Calculated properties

| Formula | Symmetry | Theory | Result |
|---|---|---|---|
| orthorhombic barium copper sulfide Ba2CuS3 | Immm, No. 71 | r2SCAN+rVV10 | volume of the conventional unit cell 317.9 Å³; number of atoms in the cell 12 |
| Mg3Sb2 | I-42d | r2SCAN+rVV10 | cell volume 583.8 Å³; number of atoms in the cell 20; volume per atom 29.19 Å³ |
| trigonal selenium (Se) | P3121, No. 152 | DFT-LDA | unit cell volume (3 atoms) 68.44 Å³ |
| La2AsSe | Fmmm | BEEF-vdW | volume of the conventional unit cell 1886 Å³; number of formula units Z 16; volume per atom 29.47 Å³ |